Ni2RuIr (Cm)
functional: r2SCAN
real part of the dielectric constant at a wavelength of 633 nm: -29
imaginary relative permittivity (2nk) at 633 nm: 40

HoBr₂Cl (No. 12)
functional: r2SCAN+rVV10
effective hole mass mh parallel to [101]: 0.82 m_0
m*h (3° off [101̄]): 4.0 m_0
hole effective mass along the b axis: 4.5 m_0

MgNiGe2O6 (C2/c)
functional: HSE06
calculated minimum direct band gap: 4.30 eV

AlInN₂(010) (Pmc2₁) [wurtzite (10-10)] on HfO₂(101) (P4₂/nmc), coincidence cell 2
functional: r2SCAN+rVV10
ideal work of separation (W_sep): 1.64 J m-2
shortest distance across the interface: 2.08 Å
dipole-induced potential shift at the interface: -0.363 eV

HfPd₅Al (No. 123)
functional: r2SCAN
principal EFG component Vzz at the Hf site: -4.58 ×10²¹ V/m²
asymmetry parameter η of the Hf EFG tensor: 0.00
absolute value of eQV_zz/h at the hafnium nucleus: 374 MHz
highest NQR transition frequency for Hf: 80.1 MHz
principal EFG component Vzz at the Al site: -0.30 ×10²¹ V/m²
asymmetry parameter η of the Al EFG tensor: 0.00

YZnInTe3 (Cmcm)
functional: r2SCAN+rVV10
distance to the convex hull: 37 meV/atom
E_coh: 3.61 eV atom⁻¹
theoretical density: 5.85 g/cc
ΔHf (incl. SOC): -0.907 eV atom⁻¹

PtSnSe₃ (No. 2), C2/m-ordered
functional: r2SCAN+rVV10
average volume per atom: 26.8 Å³/atom

BeSiS₃ (No. 20), temperature: 300
functional: r2SCAN+rVV10
lattice thermal conductivity along [001] at 300 K obtained by solving the BTE with r2SCAN force constants: 27.98 W m⁻¹ K⁻¹

Co₂AgNi (No. 123)
functional: PBEsol
remark: doubtful
average Fermi velocity: 2.401 10⁵ m/s

GdGa (No. 63)
functional: PBEsol
plasma frequency of the majority-spin carriers: 2.5 eV
majority-spin density of states at the Fermi level: 0.39 per eV per atom
λ (majority spin): 0.53
majority-spin transport electron-phonon coupling constant: 0.62
ħω_p (minority spin): 1.7 eV
minority-spin electronic density of states N_↓(EF): 0.38 per eV per atom

MnS (No. 119)
functional: RPA@r2SCAN
remark: doubtful: it includes the strain energy of another functional's geometry
formation energy per atom: -1.15 eV atom⁻¹
experimental value: MnS (amorphous): formation enthalpy = -51.1 kcal/mol (298 K, precipitated)

CsReH₂Cl₈ (No. 2)
functional: r2SCAN+rVV10
hole mass mh at 2° off the b-axis: 3.4 m_0
hole eff. mass (11° from a): 14 m_0

NbCo₂Ti (No. 225)
functional: PBEsol
elastic stiffness c12: 174.4 GPa
elastic stiffness c44: 56.04 GPa
largest on-site spin moment: 1.117 Bohr magnetons
ν (Hill average): 0.401
longitudinal sound velocity vl (polycrystalline): 5.533 km/s
polycrystalline transverse sound velocity: 2.246 km/s

Li₂MgMnBr₆ (No. 146)
functional: r2SCAN+U
mean Bader basin volume V_Bader of Li: 3.9 Å3
mean Bader basin volume V_Bader of Mg: 6.1 Å3
mean Bader basin volume V_Bader of Mn: 12.5 Å3
mean Bader basin volume V_Bader of Br: 36.3 Å3

CdSiAsP (No. 9), point defect Nb_Si, in the growth environment that most promotes this defect
functional: r2SCAN with HSE06 band edges
defect formation energy ΔHD,q (q = +1, EF = EV): 1.79 eV
defect formation energy ΔHD,q (q = 0, EF = EV): 2.38 eV
defect formation energy ΔHD,q (q = -1, EF = EV): 3.70 eV
defect formation energy ΔHD,q (q = -2, EF = EV): 6.02 eV

Mg₄Sb₂O₉ (No. 165)
functional: r2SCAN
modulus of rigidity (G): 91.4 GPa
Young's modulus: 230 GPa
Poisson's ratio σ: 0.25
theoretical density: 4.98 g/cc
inverse volume compressibility: 156 GPa
universal anisotropy index (5G_V/GR + KV/KR − 6): 0.10

alpha-SnO (No. 129), N_O-N_O
functional: r2SCAN
lowest energy found relative to the nearest-neighbour configuration for defects 3.81 Å apart in charge state -2: -0.07 eV
lowest energy found relative to the nearest-neighbour configuration for defects 4.94 Å apart in charge state -2: -0.17 eV

CsKCoI₄ (No. 11)
functional: r2SCAN+U+rVV10
largest spin magnetic moment in an atom-centered sphere: 2.57 Bohr magnetons

KLiZrCl₆ (No. 163)
functional: r2SCAN+rVV10
hole effective mass in the ab plane: 16 m_0
hole eff. mass (c direction): 19 m_0

NiCoMnF6 (P42nm)
functional: r2SCAN+U
phonon free energy Fph(50 K): 49 meV/atom
phonon free energy Fph(100 K): 48 meV/atom
phonon free energy Fph(200 K): 36 meV/atom
phonon free energy Fph(298 K): 16 meV/atom
phonon free energy Fph(600 K): -86 meV/atom
phonon free energy Fph(1000 K): -279 meV/atom

Be₅Te₃Se₂ (No. 119)
functional: r2SCAN
avg. on-site spring constant k of Be: 112 N/m
avg. on-site spring constant k of Te: 159 N/m
avg. on-site spring constant k of Se: 141 N/m

Pu₂I₃F (No. 12)
functional: r2SCAN+rVV10
magnetic polarization J: 0.66 T

La₂Pt₇Al₁₂ (No. 174)
functional: r2SCAN
average partial charge on lanthanum by Bader partitioning: 1.57 e
average partial charge on platinum by Bader partitioning: -3.61 e
average partial charge on aluminum by Bader partitioning: 1.85 e

MnTe (No. 36), +2.4% [100] uniaxial strain
functional: HSE06
magnetization M: 0.00 μ_B/atom